First-principles data

crystal & symmetry & system & functional & remark & result \\
\hline
AgIn$_2$PSe$_2$ & I$\bar{4}$m2 & tin atom occupying an indium lattice site (Sn$_\text{In}$) & DD-RSH-CAM & - & transition level above valence band (+1/0) 1.10 eV; transition level below conduction band (+1/0) 0.01 eV \\
WMo$_2$SnS$_8$ & Pm & two-dimensional crystal, 2-layer & rev-vdW-DF2 & - & cleavage energy 0.36 J/m2 \\
K$_2$CaCl$_4$ & Pbam & - & r2SCAN+rVV10 & - & volume 28.9 Å³/atom \\
YAgO$_2$ & P6$_3$/mmc & - & r²SCAN & - & band gap's slope at 300 K (by vibrations at a fixed lattice) -0.69 meV/K; band gap's zero point shift (by vibrations at a fixed lattice) -317 meV; band gap's shift at 300 K (by vibrations at a fixed lattice) -460 meV \\
InCr3VTe8 & R3m & - & HSE06 & - & calculated band gap 0.00 eV \\
Cd$_3$ZnSe$_4$ & Amm2 & +2.4% [010]/[100] shear strain & PET-OMat-S (machine-learned potential) & - & lowest optical phonon at the zone centre (negative if imaginary) 34.83 cm⁻¹ \\
MnTe2O5 & Pbcn & - & r2SCAN + spin-orbit coupling & - & magnetic anisotropy energy 0.13 meV per magnetic atom \\
Nb2C & P-3m1 & +1.6% biaxial strain in the (10-10) plane & SevenNet-0 (machine-learned potential) & - & energy relative to the unstrained cell 6.794 meV/atom; mean in-plane stress, positive in tension 4.618 GPa \\
ZrIrP & P21/m & - & r²SCAN & - & absorption of a small sphere in water (400 to 700 nm) 9.6 μm²/μm³; absorption of a small sphere in water (700 to 1350 nm) 3.6 μm²/μm³ \\
BiKP2S6 & P2_1, #4 & - & r²SCAN & signs depend on the cell's orientation & piezoelectric strain coefficient (d34) -5.5 pC/N; piezoelectric strain coefficient (d36) -9.8 pC/N \\
TiTa$_4$ & R$\bar{3}$m & ε$_{biax}$ = -1.2% in the (0001) plane & PET-OMAD-S (machine-learned potential) & - & lowest optical phonon at the zone centre (negative if imaginary) 83.65 cm⁻¹ \\
La2Zn2N3 & C2/m & - & r²SCAN & - & electrons per atom (filled shells, La 5d) 1.6; band centre from the Fermi level (filled shells, La 5d) -2.81 eV; electrons per atom (filled shells, La 4f) 0.2; band centre from the Fermi level (filled shells, La 4f) -1.84 eV; electrons per atom (filled shells, Zn 3d) 9.9; band centre from the Fermi level (filled shells, Zn 3d) -6.97 eV \\
BaSr$_2$Y$_2$Cu$_2$PtO$_{10}$ & Cm & - & r2SCAN shifted to the HSE06 gap & - & refractive index at 589 nm (at 44° from c) 2.02; refractive index at 589 nm (along b) 2.03; refractive index at 589 nm (at 29° from a) 2.14 \\
Pd$_{16}$Se$_7$ & I$\bar{4}$3m & - & r²SCAN & - & elastic constant (C11) 169 GPa; elastic constant (C12) 107 GPa; elastic constant (C44) 26.3 GPa \\
A-lanthanum(III) oxide & - & strontium-aluminum pair (Sr$_\text{La}$–Al$_\text{La}$) & r²SCAN & - & binding energy (positive if they attract) (Al_La(+1) + Sr_La(-1) → Al_La–Sr_La(0)) 0.31 eV; binding energy (positive if they attract) (Al_La(0) + Sr_La(-1) → Al_La–Sr_La(-1)) 0.16 eV \\
Ba3CaNb2O9 & P-3m1 & electrons & r2SCAN + spin-orbit coupling & - & Seebeck coefficient at 600 K (doping 1e+18 per cm³) -720 μV/K; Seebeck coefficient at 600 K (doping 1e+19 per cm³) -523 μV/K; Seebeck coefficient at 600 K (doping 1e+20 per cm³) -331 μV/K; Seebeck coefficient at 600 K (doping 1e+21 per cm³) -153 μV/K \\
V5Ru4Rh & P4/mmm & - & r2SCAN + spin-orbit coupling & - & magnetic anisotropy constant -0.092 MJ/m³; magnetic anisotropy energy -0.016 meV per magnetic atom; spin magnetisation 0.44 T \\
Ba$_3$Al$_2$Ge$_4$ & C2/m & - & r²SCAN & - & nearest neighbours (Ge–Ge) 2.39 Å; nearest neighbours (Al–Ge) 2.61 Å; nearest neighbours (Ba–Ge) 3.27 Å \\
Sc2Co & I4/mcm & - & r²SCAN & - & lowest optical phonon at the zone centre (negative if imaginary) 102.8 cm⁻¹ \\
YTcRu & Imma & (121)-oriented surface & r²SCAN & - & surface energy 2.00 J/m2 \\
Zr4N & Cmce & - & r²SCAN & - & interband ε2 (0.5 eV) 45; interband ε2 (0.75 eV) 47; interband ε2 (1 eV) 39; interband ε2 (1.25 eV) 32; interband ε2 (1.5 eV) 27; interband ε2 (2 eV) 21 \\
Sr$_2$Rh$_4$BiAs$_3$ & P$\bar{4}$m2 & - & r²SCAN & - & resistivity times mean free path along worst axis 36.1 ×10⁻¹⁶ Ω m²; spin polarisation of current 10 % \\
Cu3Rh3Se8 & R-3m & - & r²SCAN & - & mean Bader basin volume (Cu) 14.0 Å³; mean Bader basin volume (Rh) 15.2 Å³; mean Bader basin volume (Se) 23.2 Å³ \\
Ga$_8$P$_7$As & F$\bar{4}$3m & - & HSE06 & - & calculated band gap 2.12 eV \\